Calculated properties

Crystal  Space group  Theory  Result
TaNbN$_2$  #25  PBE  unit cell volume 43.76 Å³; number of formula units Z 1
zirconia  #143  r²SCAN  conventional cell volume 221.1 Å³; number of atoms in the cell 21
Na4SnO4  P-43m  r²SCAN  conventional cell volume 128.5 Å³; number of atoms in the cell 9; volume per atom 14.28 Å³
rubidium dititanate  #155  r²SCAN  unit-cell volume (hexagonal axes) 583.7 Å³; number of formula units Z 3
MgAl$_2$SiN$_4$  #31  r²SCAN  conventional cell volume (16 atoms) 167.7 Å³
Hf$_3$MoIr$_2$  #65  mBEEF  unit-cell volume 202.6 Å³; number of atoms in the cell 12
Mg$_5$TiAl$_2$  #21  PBEsol  unit cell volume 312.1 Å³; number of atoms in the cell 16; volume per atom 19.50 Å³
β-dimolybdenum nitride  -  rVV10  unit-cell volume (Z = 4) 149.0 Å³; volume per atom 12.42 Å³
Li2SrCaMgSiN4  P21/m  HSEsol  volume of the conventional unit cell 235.8 Å³; number of formula units Z 2; volume per atom 11.79 Å³
Fe$_9$CoPt$_2$  #12  PBEsol  cell volume V (24 atoms) 288.8 Å³
SrInGeH  #156  r2SCAN+rVV10  unit cell volume 86.20 Å³; number of atoms in the cell 4; volume per atom 21.55 Å³
Rb$_2$HgSe$_2$  #55  r2SCAN+rVV10  cell volume 353.7 Å³; number of formula units Z 2